{"formula": "AgInGeSe4", "sg": "I-4", "xc": "r2SCAN and r2SCAN+rVV10", "remark": "signs depend on the cell's orientation", "Pockels tensor component r41 (electronic part) [pm/V]": 3.35, "Pockels tensor component r63 (electronic part) [pm/V]": 3.41, "Pockels tensor component r51 (electronic part) [pm/V]": -1.67, "Pockels tensor component r13 (electronic part) [pm/V]": -1.70}
{"formula": "dipotassium tetrabromozincate (K2ZnBr4)", "sg": "P2_1", "xc": "r2SCAN and r2SCAN+rVV10", "remark": "signs depend on the cell's orientation", "Pockels tensor component r32 (electronic part) [pm/V]": -0.17, "Pockels tensor component r52 (electronic part) [pm/V]": 0.00, "Pockels tensor component r22 (electronic part) [pm/V]": 0.49, "Pockels tensor component r43 (electronic part) [pm/V]": -0.16, "Pockels tensor component r12 (electronic part) [pm/V]": -0.12, "Pockels tensor component r63 (electronic part) [pm/V]": 0.00}
{"formula": "ZnBeTe2", "sg": "Pmc2_1", "xc": "r2SCAN and r2SCAN+rVV10", "remark": "signs depend on the cell's orientation", "Pockels tensor component r33 (electronic part) [pm/V]": -2.46, "Pockels tensor component r23 (electronic part) [pm/V]": 0.87, "Pockels tensor component r51 (electronic part) [pm/V]": 0.76, "Pockels tensor component r42 (electronic part) [pm/V]": 0.85, "Pockels tensor component r13 (electronic part) [pm/V]": 0.78}